Calculated properties

a-Ti0.62Hf0.3Ta0.08Ox by r²SCAN+rVV10 (remark: a learned potential made the glass) → specific heat capacity in the harmonic approximation at 100 K 0.163 J g⁻¹ K⁻¹, specific heat capacity in the harmonic approximation at 150 K 0.256 J g⁻¹ K⁻¹, specific heat capacity in the harmonic approximation at 200 K 0.330 J g⁻¹ K⁻¹, specific heat capacity in the harmonic approximation at 250 K 0.386 J g⁻¹ K⁻¹, specific heat capacity in the harmonic approximation at 300 K 0.428 J g⁻¹ K⁻¹, specific heat capacity in the harmonic approximation at 400 K 0.482 J g⁻¹ K⁻¹